Computed values

crystal	symmetry	method	Frohlich mass (hole) [m_e]	Frohlich mass (electron) [m_e]
orthorhombic BaSiO₃	-	r²SCAN	10	0.44
AuCsSe₃	C2/c	r²SCAN	0.66	0.37